{"compound": "CuInZrSeS2", "space_group": "#63", "method": "r2SCAN", "Vzz(Cu) [×10²¹ V/m²]": 0.95, "Cu quadrupolar asymmetry parameter ηQ": 0.02, "abs(CQ) for Cu [MHz]": 5.04, "frequency of the uppermost Cu NQR line [MHz]": 2.52, "Vzz(In) [×10²¹ V/m²]": 2.94, "In quadrupolar asymmetry parameter ηQ": 0.89}
{"compound": "RbHgRhF6", "space_group": "#149", "method": "r2SCAN", "Vzz(F) [×10²¹ V/m²]": 12.4, "F quadrupolar asymmetry parameter ηQ": 0.78}
{"compound": "In2SeS2", "space_group": "#109", "method": "r2SCAN+rVV10", "Vzz(In) [×10²¹ V/m²]": -9.55, "In quadrupolar asymmetry parameter ηQ": 0.66, "abs(CQ) for In [MHz]": 178, "frequency of the uppermost In NQR line [MHz]": 28.6, "Vzz(Se) [×10²¹ V/m²]": -35.0, "Se quadrupolar asymmetry parameter ηQ": 0.22}
{"compound": "MgGeB2O6", "space_group": "#15", "method": "r2SCAN", "Vzz(Mg) [×10²¹ V/m²]": 0.98, "Mg quadrupolar asymmetry parameter ηQ": 0.06, "abs(CQ) for Mg [MHz]": 4.72, "frequency of the uppermost Mg NQR line [MHz]": 1.41, "Vzz(Ge) [×10²¹ V/m²]": -14.9, "Ge quadrupolar asymmetry parameter ηQ": 0.13}
{"compound": "GaAl4P5", "space_group": "#44", "method": "r2SCAN", "Vzz(Ga) [×10²¹ V/m²]": -0.081, "Ga quadrupolar asymmetry parameter ηQ": 0.69, "abs(CQ) for Ga [MHz]": 0.334, "frequency of the uppermost Ga NQR line [MHz]": 0.179}
{"compound": "Ba2Pt4Ga3Sb", "space_group": "#115", "method": "r2SCAN", "Vzz(Ba) [×10²¹ V/m²]": 1.43, "Ba quadrupolar asymmetry parameter ηQ": 0.18, "abs(CQ) for Ba [MHz]": 8.15, "frequency of the uppermost Ba NQR line [MHz]": 4.10, "Vzz(Sb) [×10²¹ V/m²]": -12.5, "Sb quadrupolar asymmetry parameter ηQ": 0.00}
{"compound": "Y2ScPt9", "space_group": "#123", "method": "r2SCAN", "Vzz(Y) [×10²¹ V/m²]": 0.14, "Y quadrupolar asymmetry parameter ηQ": 0.00, "Vzz(Sc) [×10²¹ V/m²]": -0.33, "Sc quadrupolar asymmetry parameter ηQ": 0.00, "abs(CQ) for Sc [MHz]": 1.78, "frequency of the uppermost Sc NQR line [MHz]": 0.381}
{"compound": "TiNiPdZn", "space_group": "#119", "method": "r2SCAN", "Vzz(Ti) [×10²¹ V/m²]": 0.67, "Ti quadrupolar asymmetry parameter ηQ": 0.00, "abs(CQ) for Ti [MHz]": 4.02, "frequency of the uppermost Ti NQR line [MHz]": 0.861, "Vzz(Ni) [×10²¹ V/m²]": -2.98, "Ni quadrupolar asymmetry parameter ηQ": 0.00}
{"compound": "C19H18FNO", "space_group": "P21", "method": "r2SCAN+rVV10", "Vzz(O) [×10²¹ V/m²]": -15.3, "O quadrupolar asymmetry parameter ηQ": 0.15, "abs(CQ) for O [MHz]": 9.46, "frequency of the uppermost O NQR line [MHz]": 2.83, "Vzz(N) [×10²¹ V/m²]": -7.76, "N quadrupolar asymmetry parameter ηQ": 0.18}
{"compound": "YIrGe", "space_group": "#129", "method": "r2SCAN", "Vzz(Y) [×10²¹ V/m²]": -4.45, "Y quadrupolar asymmetry parameter ηQ": 0.00, "Vzz(Ge) [×10²¹ V/m²]": -3.73, "Ge quadrupolar asymmetry parameter ηQ": 0.00, "abs(CQ) for Ge [MHz]": 17.7, "frequency of the uppermost Ge NQR line [MHz]": 2.94}
{"compound": "In2UBr4Cl2", "space_group": "C2/m", "method": "r2SCAN+U", "Vzz(In) [×10²¹ V/m²]": -2.66, "In quadrupolar asymmetry parameter ηQ": 0.66, "abs(CQ) for In [MHz]": 49.7, "frequency of the uppermost In NQR line [MHz]": 7.98, "Vzz(Br) [×10²¹ V/m²]": -7.00, "Br quadrupolar asymmetry parameter ηQ": 0.29}
{"compound": "RbLu(SeO4)2", "space_group": "#147", "method": "r2SCAN", "Vzz(Rb) [×10²¹ V/m²]": 3.37, "Rb quadrupolar asymmetry parameter ηQ": 0.00, "abs(CQ) for Rb [MHz]": 10.9, "frequency of the uppermost Rb NQR line [MHz]": 5.43, "Vzz(Lu) [×10²¹ V/m²]": -6.75, "Lu quadrupolar asymmetry parameter ηQ": 0.00}